formula & space group & system & theory & remark & result \\
\hline
B1 HfN & - & Pt dopant on a Hf site, 1 in 16 & PBEsol & - & N(E) within ~0.4 eV of E_F 0.290 states/eV per atom \\
Y5AuIn4 & P4/mmm, no. 123 & - & r2SCAN & - & net spin magnetisation including spin-orbit coupling 0.06 μB per formula unit \\
Rb2(O2)2Cl & P42/mnm, no. 136 & - & r2SCAN+rVV10 & - & magnetic moment 0.4 Bohr magnetons per atom \\
Cu2SiO4 & I-42d, no. 122 & - & r2SCAN & doubtful & volume 11 Å³/atom \\
Ti6Cd2Cu & Fmmm & - & MACE-MPA-0 (machine-learned potential) & - & isotropic shear modulus μ (Hill approximation) 37.67 GPa; VRH-averaged elastic modulus E 101.1 GPa; frequency of the highest optical mode at Γ in the computed cell 261.9 cm^-1; ν_H 0.342; polycrystalline P-wave velocity 5.051 km s⁻¹; transverse sound velocity v_t of the polycrystalline aggregate 2.478 km s⁻¹ \\
Fm-3m Ag(111) on P-3m1 SnSe2(0001) & - & - & r2SCAN+rVV10 & - & minimum interfacial distance 2.56 Å; interface dipole Δ -0.81 eV \\
Tl2CO3 & C2/m, no. 12 & - & r2SCAN+rVV10 & - & E_exf 21.7 meV Å⁻²; layer exfoliation energy (ΔE_exf) 72 meV per atom; single-layer ionisation potential 5.61 eV \\
Ba2AgCuTe2F2 & P-4m2, no. 115 & - & r2SCAN & - & Fröhlich α (electrons) 1.77; binding energy of the electron polaron 39 meV; polaron mass for electrons 0.50 m_e; hole–LO-phonon Fröhlich coupling α_h 3.11; polaron binding energy E_p (holes) 71 meV \\